Computed values

When AlB2-type ScB2 (space group P6/mmm) is calculated with GGA-PBEsol, the electrical resistivity of a square nanowire 8 nm wide at room temperature is 17.9 μΩ-cm.